{"compound": "potassium lithium indium arsenide (K2LiInAs2)", "space_group": "Cmce, #64", "method": "r2SCAN+rVV10", "bulk over shear modulus": 1.60, "longitudinal sound speed [km/s]": 3.81, "transverse sound speed [km/s]": 2.22, "mean sound speed [km/s]": 2.47, "Debye temperature [K]": 247, "minimum lattice thermal conductivity [W/(m K)]": 0.52}
{"compound": "Ca2Sc4As3O2", "space_group": "I4/mmm, #139", "method": "DFT (r2SCAN)", "states at the Fermi level per eV per atom of its element (Ca 3d)": 0.20, "states at the Fermi level per eV per atom of its element (Sc 3d)": 0.84, "states at the Fermi level per eV per atom of its element (As 4s)": 0.003, "states at the Fermi level per eV per atom of its element (As 4p)": 0.048, "states at the Fermi level per eV per atom of its element (O 2p)": 0.048}
{"compound": "hexagonal Ge2Sb2Te5", "space_group": "P-3m1", "system": "Te vacancy, site 2d at 1/3 2/3 0.41", "method": "r2SCAN+rVV10 with HSE06 band edges", "remark": "further charges may be stable", "transition level above valence band (+2/0) [eV]": 0.10, "transition level below conduction band (+2/0) [eV]": 0.43}
{"compound": "EuIrGa2", "space_group": "Cmcm", "method": "DFT (r2SCAN)", "states at Fermi level with spin-orbit coupling [per eV per atom]": 0.90}
{"compound": "bismuth vanadium oxide (Bi4V2O11)", "space_group": "P-1, #2", "system": "interstitial hydrogen (H_i), under the most favorable growth conditions for the defect", "method": "r2SCAN with HSE06 band edges", "formation energy with Fermi level at valence band top (charge +1) [eV]": -1.60, "formation energy with Fermi level at valence band top (charge 0) [eV]": 0.57, "formation energy with Fermi level at valence band top (charge -1) [eV]": 4.49}
{"compound": "tantalum nickel silicide (Ta2Ni3Si)", "space_group": "P63/mmc, #194", "method": "DFT (r2SCAN)", "quadrupole coupling size (Ni) [MHz]": 3.78, "highest NQR line (Ni) [MHz]": 1.94, "field gradient Vzz (Si) [×10²¹ V/m²]": -0.87, "field gradient's asymmetry (Si)": 0.00}
{"compound": "YRh2GeSi", "space_group": "I4mm, #107", "method": "DFT (r2SCAN)", "reflectance (450 nm) [%]": 40, "reflectance (550 nm) [%]": 53, "reflectance (633 nm) [%]": 54, "reflectance (650 nm) [%]": 55}
{"compound": "In2Te5", "space_group": "I4/m", "method": "DFT (PBEsol)", "mean electron mass [m_e]": 0.30}